DFT results

crystal, symmetry, functional, result, experiment
Na6Pb3P4S16, "R3m, no. 160", r²SCAN, modulus of elasticity in shear 14.1 GPa; Young's modulus 35.6 GPa; Poisson's ratio (μ) 0.26; crystal density 3.41 g/cm3; incompressibility K 24.7 GPa; elastic anisotropy (universal index) 0.12, "Na6Pb3P4S16 (α (trigonal)): density = 3.439 g/cm³ (173 K, from X-ray cell)"
ordered CdTe0.25S0.75, "P-43m, no. 215", r²SCAN, modulus of elasticity in shear 16 GPa; Young's modulus 44 GPa, -
GaSI, "I41/a, no. 88", r2SCAN+rVV10, modulus of elasticity in shear 9 GPa; Young's modulus 23 GPa, -
Sc6GaSb2, "P-62m, no. 189", r²SCAN, modulus of elasticity in shear 43.5 GPa; Young's modulus 110 GPa; Poisson's ratio (μ) 0.26; crystal density 4.70 g/cm3; incompressibility K 75.5 GPa; elastic anisotropy (universal index) 0.04, -
TiTaRu2, P4/mmm, r²SCAN, modulus of elasticity in shear 87.5 GPa; Young's modulus 235 GPa; Poisson's ratio (μ) 0.34; crystal density 11.9 g/cm3; incompressibility K 247 GPa; elastic anisotropy (universal index) 0.15, -
Li2NiFe2O5, "C2/m, no. 12", r2SCAN+U, modulus of elasticity in shear 89 GPa; Young's modulus 222 GPa, -
Zn2MnSiO4(OH)2, "P21/c, no. 14", r2SCAN+U, modulus of elasticity in shear 37.2 GPa; Young's modulus 97.5 GPa; Poisson's ratio (μ) 0.31; crystal density 4.09 g/cm3; incompressibility K 80.8 GPa; elastic anisotropy (universal index) 0.39, density = 3.95 g/cm³ (hodgkinsonite)
cobalt digermanide, "I4/mcm, no. 140", r²SCAN, modulus of elasticity in shear 80.0 GPa; Young's modulus 202 GPa; Poisson's ratio (μ) 0.26; crystal density 8.25 g/cm3; incompressibility K 143 GPa; elastic anisotropy (universal index) 0.53, CoGe2 (face-centered orthorhombic): density = 7.5 g/cm³
Cr3Pd12Zn, "P4/mmm, no. 123", r²SCAN, modulus of elasticity in shear 55.2 GPa; Young's modulus 149 GPa; Poisson's ratio (μ) 0.35; crystal density 10.6 g/cm3; incompressibility K 170 GPa; elastic anisotropy (universal index) 1.3, -
lanthanum lutetium oxide, "Pnma, no. 62", r²SCAN, modulus of elasticity in shear 74.7 GPa; Young's modulus 193 GPa; Poisson's ratio (μ) 0.29; crystal density 8.21 g/cm3; incompressibility K 154 GPa; elastic anisotropy (universal index) 0.04, -
barium trisulfide, "Aea2, no. 41", r2SCAN+rVV10, modulus of elasticity in shear 7.4 GPa; Young's modulus 20.5 GPa; Poisson's ratio (μ) 0.39; crystal density 3.49 g/cm3; incompressibility K 30.8 GPa; elastic anisotropy (universal index) 5.1, BaS3 (P-421m): density = 3.94 g/cm³
ZnGaAlAs2S, "P3m1, no. 156", r²SCAN, modulus of elasticity in shear 42 GPa; Young's modulus 107 GPa, -
TlBiP2S6, "P21, no. 4", r²SCAN, modulus of elasticity in shear 9.6 GPa; Young's modulus 24.5 GPa; Poisson's ratio (μ) 0.27; crystal density 4.44 g/cm3; incompressibility K 17.3 GPa; elastic anisotropy (universal index) 0.92, -
Cu2CoSiO5, "C2/c, no. 15", r2SCAN+U, modulus of elasticity in shear 31 GPa; Young's modulus 84 GPa, -
Ba3Al2Se6, "C2/c, no. 15", r2SCAN+rVV10, modulus of elasticity in shear 17.7 GPa; Young's modulus 45.3 GPa; Poisson's ratio (μ) 0.28; crystal density 4.72 g/cm3; incompressibility K 33.4 GPa; elastic anisotropy (universal index) 0.57, -
Mn2Rh9Pd, "P4/mmm, no. 123", r²SCAN, modulus of elasticity in shear 117 GPa; Young's modulus 300 GPa; Poisson's ratio (μ) 0.28; crystal density 11.4 g/cm3; incompressibility K 227 GPa; elastic anisotropy (universal index) 0.60, -